compound & space group & method & result \\
\hline
Cd$_{2}$Fr$_{3}$Cl$_{7}$ & #139 & r²SCAN+rVV10 & m$_{h}$* (ab plane) 1.3 mₑ \\
C$_{16}$H$_{20}$N$_{2}$O$_{8}$ & #2 & r²SCAN+rVV10 & hole mass m$_{h}$ at 25 degrees from [111] 1.5 mₑ; hole mass m$_{h}$ at 23 degrees from [1$\bar{1}$$\bar{1}$] 18 mₑ \\
C$_{12}$H$_{14}$O$_{4}$S$_{3}$ & #2 & r²SCAN+rVV10 & hole effective mass along a 3.7 mₑ; hole effective mass at 7° from the normal to the ac plane 22 mₑ \\
LiZnPO$_{4}$·H$_{2}$O & #33 & r2SCAN & hole eff. mass (b direction) 7.3 mₑ; hole effective mass along a 11 mₑ; m$_{h}$* along c 14 mₑ \\
HgCa$_{2}$O$_{2}$Cl$_{2}$ & #12 & r2SCAN & hole effective mass at 3° from the a axis 1.8 mₑ; hole eff. mass (b direction) 4.6 mₑ; hole effective mass m$_{h}$* at 3° from the (001) normal 5.3 mₑ \\
C22H36N6NiO2S4 & P-1 & r²SCAN+rVV10 & hole effective mass along a 1.8 mₑ \\
TbY4N5 & I4/mmm & r2SCAN & m$_{h}$* (ab plane) 0.48 mₑ; m$_{h}$* along c 0.56 mₑ \\
Tl2TiCl5F & I4mm & r²SCAN+rVV10 & m$_{h}$* (ab plane) 0.89 mₑ; m$_{h}$* along c 0.51 mₑ \\
CsAcGeO4 & P21/m & r2SCAN & hole eff. mass (b direction) 1.2 mₑ; hole effective mass along a 8.7 mₑ \\
C$_{14}$H$_{14}$N$_{2}$O$_{3}$ & #2 & r²SCAN+rVV10 & hole mass m$_{h}$ at 24 degrees from [1$\bar{1}$1] 1.4 mₑ; hole mass m$_{h}$ at 24 degrees from [1$\bar{1}$$\bar{1}$] 3.8 mₑ \\
KTl2Br4 & P2/m & r²SCAN+rVV10 & hole eff. mass (b direction) 1.6 mₑ; hole effective mass along [101] 23 mₑ \\
SnNiTl$_{2}$O$_{6}$ & #5 & r²SCAN+U & hole eff. mass (b direction) 1.7 mₑ; hole effective mass at 2 degrees from the crystallographic c direction 3.4 mₑ; effective hole mass along a direction tilted 2° from the normal to the b–c plane 40 mₑ \\
FeCm$_{3}$O$_{6}$ & #36 & r²SCAN+U & hole effective mass along a 4.7 mₑ; m$_{h}$* along c 11 mₑ \\
UAcYO$_{6}$ & #163 & r2SCAN & m$_{h}$* (ab plane) 9.4 mₑ; m$_{h}$* along c 1.7 mₑ \\
MnZn$_{4}$Te$_{5}$ & #156 & r²SCAN+rVV10 & m$_{h}$* (ab plane) 0.51 mₑ \\
cotunnite (PbCl$_{2}$) & #62 & r²SCAN+rVV10 & hole effective mass along a 1.6 mₑ; hole eff. mass (b direction) 2.3 mₑ; m$_{h}$* along c 5.4 mₑ \\
SmTlGeS$_{4}$ & #11 & r²SCAN+rVV10 & hole eff. mass (b direction) 0.49 mₑ; hole effective mass at 19° from the a axis 2.8 mₑ; hole effective mass m$_{h}$* at 19° from the (001) normal 3.3 mₑ \\
Rb2LiNpS4 & P2/m & r²SCAN+rVV10 & hole eff. mass (b direction) 1.0 mₑ \\
ordered Cs$_{0.2}$Na$_{0.8}$Br & #12 & r²SCAN+rVV10 & hole eff. mass (b direction) 2.7 mₑ; hole effective mass at 11 degrees from the crystallographic c direction 5.5 mₑ; effective hole mass along a direction tilted 11° from the normal to the b–c plane 6.3 mₑ \\
MnLiGeO$_{4}$ & #74 & r²SCAN+U & m$_{h}$* along c 1.3 mₑ; hole eff. mass (b direction) 2.2 mₑ; hole effective mass along a 4.7 mₑ \\
RhCsF$_{5}$ & #74 & r2SCAN & hole effective mass along a 2.7 mₑ; hole eff. mass (b direction) 5.6 mₑ \\
Rb3PrAc2Se6 & C2/m & r²SCAN+rVV10 & hole eff. mass (b direction) 1.0 mₑ; hole mass m$_{h}$ at 24 degrees from [101] 1.1 mₑ; hole mass m$_{h}$ at 18 degrees from [10$\bar{1}$] 3.2 mₑ \\
MgBa$_{3}$Ge$_{2}$O$_{8}$ & #164 & r2SCAN & m$_{h}$* (ab plane) 9.1 mₑ; m$_{h}$* along c 2.8 mₑ \\
C$_{14}$H$_{18}$BrF$_{2}$NO$_{3}$ & #4 & r²SCAN+rVV10 & hole effective mass along a 4.5 mₑ; hole eff. mass (b direction) 15 mₑ \\
Ti$_{2}$MnBa$_{3}$O$_{9}$ & #164 & r²SCAN+U & m$_{h}$* (ab plane) 2.1 mₑ; m$_{h}$* along c 2.2 mₑ \\
InCuKCl$_{6}$ & #5 & r²SCAN+rVV10 & hole mass m$_{h}$ at 13 degrees from [10$\bar{1}$] 4.1 mₑ; hole mass m$_{h}$ at 13 degrees from [101] 34 mₑ \\
Mn$_{3}$P$_{2}$O$_{8}$ & #14 & r²SCAN+U & hole eff. mass (b direction) 3.5 mₑ; hole mass m$_{h}$ at 22 degrees from [101] 8.0 mₑ; hole mass m$_{h}$ at 12 degrees from [10$\bar{1}$] 32 mₑ \\
C$_{11}$H$_{11}$N$_{3}$ & #5 & r²SCAN+rVV10 & hole eff. mass (b direction) 4.7 mₑ; hole effective mass m$_{h}$* at 6° from the (001) normal 14 mₑ \\
SnAgF$_{6}$ & #2 & r2SCAN & hole effective mass m$_{h}$* at 23° from the (001) normal 3.4 mₑ; hole effective mass at 8° from the a axis 16 mₑ \\
ordered Rb$_{0.5}$K$_{0.5}$CaSb & #99 & r²SCAN+rVV10 & m$_{h}$* (ab plane) 2.1 mₑ; m$_{h}$* along c 19 mₑ \\
TaLaRa$_{2}$O$_{6}$ & #12 & r2SCAN & effective hole mass along a direction tilted 7° from the normal to the b–c plane 2.7 mₑ; hole effective mass at 7 degrees from the crystallographic c direction 3.5 mₑ; hole eff. mass (b direction) 4.1 mₑ \\
C12H14AgN3O3S & Pc & r²SCAN+rVV10 & hole effective mass at 5 degrees from the crystallographic c direction 2.1 mₑ; effective hole mass along a direction tilted 5° from the normal to the b–c plane 6.4 mₑ \\